Computed values

With PET-OMAD-S (machine-learned potential), we obtain for ordered Al$_{0.25}$Ga$_{0.75}$P$_{0.25}$As$_{0.5}$Sb$_{0.25}$ in P1 an enthalpy of formation of -0.29 eV atom⁻¹.
Calculations on a P$_\text{Sb}$ center (site 5 of 5) in ordered In$_{0.125}$Ga$_{0.875}$As$_{0.375}$Sb$_{0.625}$ in Pm (1/10 substitution) with r2SCAN meta-GGA yield a cell length a of 6.932 Å, a lattice parameter b of 4.202 Å, a unit-cell parameter c of 14.63 Å, an average bond length at the dopant site (4 nearest neighbors) of 2.444 Å and a change in cell volume per atom of -2.147 %.
With r2SCAN+SOC, we obtain for Ag2CdSiO4 in I-4 (remark: The undoped crystal's own electrons and holes change the coefficient by 10 μV/K or more up to 10¹⁸ per cm³ at 300 K, up to 10¹⁹ at 600 K and up to 10²⁰ at 900 K, and the second set's often at heavier doping and lower temperature too. Those values, of which some even have their sign reversed, hang on the gap, and on giving electrons and holes the same relaxation time. r2SCAN usually makes a gap too narrow. HSE06 gives these bands a gap of 1.24 eV) a S$_{a}$ (undoped, 300 K) of -215 μV/K, a S$_{a}$ (undoped, 600 K) of -136 μV/K, a S$_{a}$ (undoped, 900 K) of -124 μV/K, an undoped c-axis Seebeck coefficient at 300 K of -382 μV/K, an undoped c-axis Seebeck coefficient at 600 K of -238 μV/K and an undoped c-axis Seebeck coefficient at 900 K of -195 μV/K.
With r2SCAN+U, we obtain for MgV$_{4}$O$_{10}$ in P$\bar{1}$ a modulus of elasticity in shear of 34.5 GPa, a Young's modulus of elasticity of 88.4 GPa, a Poisson's ratio ν of 0.28, a mass density of 3.18 g/cm^3, a bulk modulus B of 55.3 GPa and a universal anisotropy of 2.0.
With r2SCAN meta-GGA, we obtain for YSc2Mg3 in P4/mmm a 4d-projected local density of states at the Fermi level per eV per yttrium atom of 1.53 and a 3d-projected local density of states at the Fermi level per eV per scandium atom of 1.57.
With r2SCAN meta-GGA, we obtain for Rb$_{2}$HfSi$_{2}$O$_{7}$ in P2$_{1}$/m a Rb 4p orbital occupancy per atom of 6.0, a DOS-weighted average of E − E$_{VBM}$ over occupied Rb 4p states of -8.99 eV, a Hf 5d orbital occupancy per atom of 1.7, a DOS-weighted average of E − E$_{VBM}$ over occupied Hf 5d states of -3.29 eV, a Si 3p orbital occupancy per atom of 0.9 and a DOS-weighted average of E − E$_{VBM}$ over occupied Si 3p states of -4.06 eV.
With r2SCAN meta-GGA, we obtain for Mg2ZrPt3 in P-3m1 a reflectance at 450 nm of 40 %, a reflectance at 550 nm of 52 %, a reflectance at 633 nm of 66 % and a reflectance at 650 nm of 68 %.
With r2SCAN meta-GGA, we obtain for ordered Cs$_{0.5}$Rb$_{0.5}$O$_{2}$ in C2/m a m$_{e}$* (DOS) of 2.0 m₀, an effective conduction band density of states (300 K) of 7.2e+19 cm⁻³, a gap to the next-higher conduction band in the same spin channel of 0.21 eV, a ΔE from CBM to opposite-spin CBM of 3.63 eV, a m$_{h}$* of 4.7 m₀ and a density-of-states mass m$_{d}$* for holes of 3.5 m₀.
With r2SCAN+rVV10, we obtain for a (110)-oriented AgCd$_{2}$InS$_{4}$ surface in I$\bar{4}$2m (outermost layer Cd$_{2}$S$_{2}$, subsurface AgInS$_{2}$, from the bulk band edges) an E$_{vac}$ − E$_{CBM}$ of 5.02 eV.
Calculations on Sc$_{5}$Ni$_{2}$Cu in I4/mcm with r2SCAN meta-GGA yield a theoretical E$_{g}$ of 0.00 eV.
Calculations on C$_{3}$H$_{4}$Cl$_{2}$CuN$_{2}$S in P2$_{1}$/c with r2SCAN+rVV10 yield an elastic stiffness C44 of 20.3 GPa, an elastic stiffness C55 of 13.8 GPa, an elastic stiffness C66 of 9.5 GPa, an elastic stiffness C15 of -0.9 GPa, an elastic stiffness C25 of 1.3 GPa and an elastic stiffness C35 of -2.5 GPa.
With r2SCAN+U, we obtain for Rb3VOF5 in I4mm an average electron effective mass of 12.00 m₀.
Calculations on amorphous Sn15Ge14Te71 with r2SCAN+rVV10 (remark: a learned potential made the glass; this method failed its lab check; its conductivities tend to be low) yield a κ$_{AF}$ at 100 K of 0.137 W/m-K, a κ$_{AF}$ at 150 K of 0.142 W/m-K, a κ$_{AF}$ at 200 K of 0.144 W/m-K, a κ$_{AF}$ at 250 K of 0.145 W/m-K, a κ$_{AF}$ at 400 K of 0.146 W/m-K and a κ$_{AF}$ at 500 K of 0.146 W/m-K.
With r2SCAN meta-GGA, we obtain for ZrCr$_{2}$ in I4$_{1}$/amd a ⟨V$_{Bader}$⟩(Zr) of 16.2 Å3 and a ⟨V$_{Bader}$⟩(Cr) of 16.9 Å3.
With r2SCAN meta-GGA, we obtain for Mg$_{3}$AgIn$_{12}$ in P4/mmm a Re ε$_{r}$ at 633 nm wavelength of -41 and an imaginary part of the dielectric constant at a wavelength of 633 nm of 17.
With r2SCAN+rVV10, we obtain for SrYAgTe$_{2}$Se in Cmcm a one-dimensional rms displacement of Ag atoms at 298 K of 0.128 Å, a one-dimensional rms displacement of Sr atoms at 298 K of 0.117 Å, a one-dimensional rms displacement of Y atoms at 298 K of 0.097 Å, a one-dimensional rms displacement of Te atoms at 298 K of 0.099 Å and a one-dimensional rms displacement of Se atoms at 298 K of 0.100 Å.
Calculations on PdNiBr6 in R-3 with HSE06 hybrid DFT (remark: not the ground state) yield a theoretical E$_{g}$ of 0.99 eV.
Calculations on K$_{2}$FeF$_{5}$·H$_{2}$O in C2/c with r2SCAN+U yield a main component V$_{zz}$ of the EFG tensor at O of -13.4 ×10²¹ V/m², an oxygen electric field gradient (EFG) asymmetry parameter of 0.62, an abs(C$_{Q}$) for O of 8.30 MHz, an O NQR frequency ν$_{NQR}$ (highest line) of 2.34 MHz, a main component V$_{zz}$ of the EFG tensor at H of 3.04 ×10²¹ V/m² and a hydrogen electric field gradient (EFG) asymmetry parameter of 0.14.
With r2SCAN meta-GGA, we obtain for CaY4Rh5 in P4/mmm an unscreened Drude plasma energy of 4.74 eV, an unscreened plasma energy (minimum over polarisation directions) of 4.54 eV, a lowest plasmon energy ħω_pl of 11.23 eV, a −ε$_{1}$/ε$_{2}$ at 633 nm of 0.60, an α$_{s}$ (opaque sample) of 39 % and a T$_{lum}$ (film thickness 10 nm) of 46 %.
Calculations on ZnBeGe$_{2}$N$_{4}$ in I$\bar{4}$ with r2SCAN meta-GGA yield a shortest Be–N bond length of 1.80 Å, a shortest Ge–N bond length of 1.86 Å and a shortest Zn–N bond length of 2.00 Å.
Calculations on In$_{2}$SSe$_{2}$ in Imm2 with r2SCAN meta-GGA (remark: doubtful: two programs disagree under PBEsol; without LO-TO splitting) yield an ω$_{max}$(Γ) of 344 cm⁻¹.
With HSE06 hybrid DFT, we obtain for AgCuAl$_{2}$O$_{4}$ in P$\bar{6}$m2 a theoretical minimum direct band gap of 3.38 eV.
With r2SCAN meta-GGA, we obtain for NdPuN$_{2}$I in P2$_{1}$/m a N 2p orbital occupancy per atom of 3.8, a DOS-weighted average of E − E$_{VBM}$ over occupied N 2p states of -2.55 eV, an I 5p orbital occupancy per atom of 5.3 and a DOS-weighted average of E − E$_{VBM}$ over occupied I 5p states of -3.78 eV.
Calculations on BaCa4Au2 in P21/m with r2SCAN meta-GGA yield a density of states at the Fermi level with spin-orbit coupling of 0.84 per eV per atom.